compound  symmetry  theory  largest magnitude of the magnetisation integrated over one V-centred atomic sphere [Bohr magnetons]
Mg2HfVO6  P1  HSE06  0.76